Calculated properties

Mo2C in Pnnm | r²SCAN+D3(BJ)-ATM | cell volume 73.88 Å³ | number of atoms in the cell 6
K2AgFeBr6 in P2_1/c, monoclinic | r²SCAN+rVV10 | cell volume 567.4 Å³ | number of atoms in the cell 20
Na6HgF8 in Fm-3m | r2SCAN | cell volume 816.0 Å³ | number of atoms in the cell 60
NiAu3 in P6_3/mmc, hexagonal | WC | cell volume 126.2 Å³ | number of formula units Z 2
Cs6BiSbS6 in R3m, rhombohedral | r2SCAN | cell volume (hexagonal axes) 1623 Å³ | number of formula units Z 3
AmCl3 in P63/m | PBEsol | cell volume 191.5 Å³ | number of formula units Z 2 | volume per atom 23.93 Å³
YBr3 in C2/m | rVV10 | cell volume (Z = 4) 550.9 Å³
TcPd2PtO6 in Cmmm, orthorhombic | vdW-DF2 | cell volume (20 atoms) 251.3 Å³
Li2HgSiSe4 in I-42m, tetragonal | PBEsol | cell volume (Z = 2) 376.1 Å³ | volume per atom 23.51 Å³
Zr3Ni3Ge2Si in P-62m, hexagonal | r²SCAN+rVV10 | cell volume 136.7 Å³ | number of atoms in the cell 9
Co2AgAl in P4/mmm, tetragonal | r2SCAN (remark: doubtful: it relaxed to a cell whose proportions differ from the given one's by over 8%) | cell volume 53.02 Å³ | number of formula units Z 1
CdGeTeO6 in P312, trigonal | PBEsol | cell volume 107.9 Å³ | number of formula units Z 1
clausthalite (PbSe) | MS2 | cell volume (Z = 4) 231.2 Å³
AgHg2AuO4 in P-1 | vdW-DF3-opt2 | cell volume 122.3 Å³ | number of formula units Z 1
CFN in Pmmn, orthorhombic | PET-MAD-S 1.6+D3(BJ) (machine-learned potential) (remark: doubtful: it relaxed to a cell whose proportions differ from the given one's by over 8%) | cell volume (Z = 2) 104.5 Å³
Cs2Tl(BF4)3 in P-4m2, tetragonal | PBE | cell volume 331.2 Å³ | number of formula units Z 1
Hf2SiGeO8 in Immm, orthorhombic | PBE | cell volume 259.1 Å³ | number of formula units Z 2 | volume per atom 10.79 Å³
NbMoS2Se2 in P3m1, trigonal | optB88-vdW | cell volume 122.8 Å³ | number of atoms in the cell 6
Pt3PdGeSi3 in Pm, monoclinic | SevenNet-0 (machine-learned potential) | cell volume 125.9 Å³ | number of formula units Z 1 | volume per atom 15.74 Å³
Sr2Ti3O8 in C2/m, monoclinic | r2SCAN | cell volume (Z = 2) 346.1 Å³
HgPbSTe in R3m, rhombohedral | MACE-MPA-0 (machine-learned potential) (remark: doubtful: it relaxed to a cell whose proportions differ from the given one's by over 8%) | cell volume (hexagonal axes) 429.6 Å³ | number of atoms in the cell 12 | volume per atom 35.80 Å³
RbSnF3 in R3m, rhombohedral | rev-vdW-DF2 | cell volume (hexagonal axes, 15 atoms) 315.5 Å³
Li2CoMn3O8 in R3m | r2SCAN | cell volume (hexagonal axes, 42 atoms) 401.1 Å³
Sr2AlNbO6 in P4/mmm, tetragonal | r2SCAN | cell volume (10 atoms) 120.5 Å³